CoAs2O6 [P-31m] / harmonic phonons (r2SCAN+U, with PBE+U's Born charges) / centroid of the r2SCAN+U phonon DOS: 444 cm-1 / maximum phonon frequency (r2SCAN+U): 782 cm-1 / zero-point vibrational energy (ZPVE) calculated with r2SCAN+U: 82.5 meV per atom / vibrational heat capacity C_v at 298 K from r2SCAN+U harmonic phonons: 153.0 J/(mol K)